Calculated properties

[GGA-PBEsol] IrPb2 (Fm-3m): unit cell volume = 286.5 Å³, number of formula units Z = 4
[r²SCAN+rVV10] monoclinic NiPd2PtSi4 (Pm, no. 6): volume of the conventional unit cell (8 atoms) = 112.8 Å³, volume per atom = 14.10 Å³
[r²SCAN] orthorhombic Co2O3Sr (Cmmm, no. 65): volume of the conventional unit cell = 156.4 Å³, number of atoms in the cell = 12
[RPBE] trigonal Al2CNNb4 (P-3m1, no. 164): unit cell volume = 118.0 Å³, number of formula units Z = 1
[MS-PBEl] tetragonal Se3Sr4Te (P4/mmm, no. 123): unit cell volume = 269.5 Å³, number of formula units Z = 1, volume per atom = 33.69 Å³
[MACE-MPA-0 (machine-learned potential)] monoclinic As5B3GaIn (Cm, no. 8): conventional cell volume = 363.5 Å³, number of atoms in the cell = 20
[r²SCAN] LaFeSiH (P4/nmm): unit-cell volume (Z = 2) = 132.8 Å³
[rev-vdW-DF2] ZrSn3Te7S (Pm): unit cell volume (12 atoms) = 370.2 Å³
[r²SCAN+rVV10] triclinic C13H11NO5 (P-1, no. 2): cell volume (Z = 2) = 566.4 Å³
[GGA-PBEsol] In4Al4AsP5Sb2 (P1): conventional cell volume = 399.5 Å³, number of atoms in the cell = 16
[EAM (force field)] PtNi2 (I4/mmm): volume of the unit cell = 71.01 Å³, number of formula units Z = 2, volume per atom = 11.83 Å³
[r²SCAN] cubic dihafnium nitride (Fd-3m, no. 227): volume of the unit cell (48 atoms) = 736.8 Å³, volume per atom = 15.35 Å³
[vdW-DF-C09] zinc-blende TiC (F-43m): unit-cell volume = 104.0 Å³, number of formula units Z = 4, volume per atom = 13.00 Å³
[r²SCAN+U] monoclinic Br8ReV2 (P2, no. 3): cell volume (Z = 1) = 310.2 Å³
[optPBE-vdW] HgPbSe (P3m1) (remark: doubtful: it relaxed to a cell whose proportions differ from the given one's by over 8%): unit cell volume (3 atoms) = 99.93 Å³
[MACE-MPA-0 (machine-learned potential)] trigonal AlAsB2P2 (P3m1, no. 156) (remark: doubtful: it relaxed to a cell whose proportions differ from the given one's by over 8%): cell volume V = 87.33 Å³, number of atoms in the cell = 6, volume per atom = 14.55 Å³
[GGA-PBE] rhombohedral AlBiZn6 (R-3m, no. 166): cell volume V (hexagonal axes) = 447.5 Å³, number of formula units Z = 3, volume per atom = 18.64 Å³
[r²SCAN+SOC] AlF3 (Pm-3m): volume of the unit cell = 46.36 Å³, number of atoms in the cell = 4, volume per atom = 11.59 Å³
[r²SCAN] orthorhombic Cu2HgS4Si (Pmn21, no. 31): unit cell volume (16 atoms) = 306.9 Å³
[BEEF-vdW] NbWS4 (P2/m): unit-cell volume (6 atoms) = 121.9 Å³, volume per atom = 20.31 Å³
[GGA-PBE] tetragonal HfO4W (I-4m2, no. 119): cell volume = 150.8 Å³, number of atoms in the cell = 12
[PBEsol, at 300 K with vibrations, on the crystal relaxed again in that] α-titanium (P63/mmc, no. 194): conventional cell volume (2 atoms) = 33.72 Å³
[SevenNet-l3i5 (machine-learned potential)] RhCo5 (P4/mmm): unit cell volume (6 atoms) = 68.57 Å³
[r²SCAN+D3(BJ)] Hf4SnS7Se3 (P3m1): cell volume V (15 atoms) = 348.8 Å³
[MACE-MPA-0 (machine-learned potential)] trigonal AsHf2Ti2 (P-3m1, no. 164): unit cell volume (5 atoms) = 98.34 Å³
[r²SCAN] ScNi4Zn (F-43m): cell volume = 299.3 Å³, number of atoms in the cell = 24, volume per atom = 12.47 Å³
[GGA-PBE] trigonal I2KTl (P-3m1, no. 164): conventional cell volume = 182.8 Å³, number of atoms in the cell = 4
[r²SCAN] PbSn(PO4)2 (P21/c): volume of the unit cell (Z = 4) = 636.5 Å³
[GGA-PBEsol] trigonal AsGaIn2P2 (P3m1, no. 156): volume of the unit cell = 147.0 Å³, number of formula units Z = 1
[r²SCAN] monoclinic BeCd3SeTe3 (Cm, no. 8): volume of the unit cell (16 atoms) = 482.8 Å³
[r²SCAN] rhombohedral Al7CoLi3Ni3 (R-3, no. 148): unit-cell volume (hexagonal axes) = 1032 Å³, number of formula units Z = 6
[r²SCAN] orthorhombic Ag3Cu3Sn2 (Pmmm, no. 47): unit cell volume = 132.0 Å³, number of atoms in the cell = 8